DFT results

Crystal  Space group  Method  B0 [GPa]
trigonal Hf2SnPtS8  P3m1  rVV10  42